Simulation summary

B6BrCs3H12Se4 (space group No. 186), Se-on-B antisite defect, site 6c at 0.23 0.77 0.37 | r²SCAN with HSE06 band edges | unpaired-electron count n_unp at a net charge of +1 0.00 | unpaired-electron count n_unp at a net charge of 0 1 | unpaired-electron count n_unp at a net charge of -1 0.00